{"compound": "NaZrSe2", "space_group": "R-3m, No. 166", "method": "HSE06 hybrid DFT", "unit-cell volume (hexagonal axes, Z = 3) [Å³]": 268.7}
{"compound": "BaZn2N2", "space_group": "I4/mmm, No. 139", "method": "r²SCAN+rVV10", "unit-cell volume (Z = 2) [Å³]": 144.2}
{"compound": "KNaZrCl6", "space_group": "I-4", "method": "r2SCAN meta-GGA", "unit cell volume [Å³]": 493.7, "number of formula units Z": 2}
{"compound": "Pt2CoNiAl4", "space_group": "P4mm, No. 99", "method": "r2SCAN meta-GGA", "cell volume (Z = 1) [Å³]": 103.6, "volume per atom [Å³]": 12.95}
{"compound": "BaPdAlGa", "space_group": "R3m, No. 160", "method": "PET-MAD-S 1.6 (machine-learned potential)", "unit cell volume (hexagonal axes, 12 atoms) [Å³]": 302.0}
{"compound": "1T-titanium diselenide", "space_group": "P-3m1, No. 164", "method": "DFT-LDA", "unit-cell volume (3 atoms) [Å³]": 59.22}
{"compound": "molybdenum oxytrichloride", "space_group": "P-42_1m, No. 113", "method": "r²SCAN+rVV10", "volume of the unit cell (Z = 4) [Å³]": 433.8}
{"compound": "Mn2NiAuSb2", "space_group": "R3m, No. 160", "method": "PET-OMat-S (machine-learned potential)", "cell volume (hexagonal axes) [Å³]": 355.5, "number of formula units Z": 3}